At the r2SCAN+rVV10 level, the Au(111) [Fm-3m]/Bi2Te2Se(0001) [R-3m] interface (remark: this method failed a lab check: work of separation) shows an interface separation energy of 0.697 J m-2.
According to DFT-r2SCAN, Al9Fe2Y [I41/amd] has a net spin moment of 0.00 μB per atom.
According to DFT-r2SCAN, the 193Ir Mössbauer spectrum of W5MnIr6 [Immm] has an average isomer shift relative to Ir metal of 0.78 mm/s.
At the r2SCAN + spin-orbit coupling level, MnSrTlCl5 [C2/c] shows a magnetocrystalline anisotropy energy per unit volume of 0.025 MJ/m³ and an E_MCA of 0.038 meV per magnetic atom.
At the r2SCAN with HSE06 band edges level, S on Zn's site in Cd2ZnS3 [Imm2] shows a trap level Et − Ev (1-/2-) of 1.85 eV and a trap depth Ec − Et (1-/2-) of 0.51 eV.
According to DFT-HSE06, AlGa8Be6Si6B3N24 [P1] has a volume per atom of 8.9 Å3/atom.
According to DFT-HSE06, a (111)-oriented surface of thenardite (anhydrous sodium sulfate) [Fddd] (Na termination above O, from the bulk band edges) has a surface EA of -0.77 eV.
At the Boltzmann equation in r2SCAN+rVV10 level, olivine-type Ca2GeS4 shows a coherence fraction κC/(κP + κC) at room temperature from r2SCAN BTE calculations of 8.24 %, a ratio of the largest to the smallest principal lattice thermal conductivity at room temperature in r2SCAN with van der Waals interactions of 1.9, a minimum over directions of the lattice thermal conductivity (LTC) at room temperature using r²SCAN with a dispersion correction of 2.59 W/m-K, a mean relative phonon linewidth at room temperature (dispersion-corrected r2SCAN) of 1.6 % and a lattice thermal conductivity (κxx + κyy + κzz)/3 at room temperature (r2SCAN, BTE) of 3.84 W/m-K.
According to r2SCAN+U, Tl2Ni(SeO4)2·6H2O [P21/c] has a me* at 11° from a of 0.88 m_e, an electron m* at 11° relative to the a–b plane normal of 0.92 m_e and an effective mass of electrons along the crystallographic b axis of 1.9 m_e.
At the r2SCAN+rVV10 level, Sn2AlZnAs4 [I-42m] shows an occupation n_4s per As atom of 1.6, an arsenic 4s band centre (filled states only, Fermi level at zero) of -12.19 eV, an occupation n_4p per As atom of 3.9 and an arsenic 4p band centre (filled states only, Fermi level at zero) of -4.21 eV.
According to r2SCANh, Zn5TeSe4 [I-4] has a heat of formation of -0.84 eV/atom.
At the DFT-PBEsol level, Sn12HgSe24 [R-3] shows a shear elastic modulus of 12 GPa and an E-modulus of 30 GPa.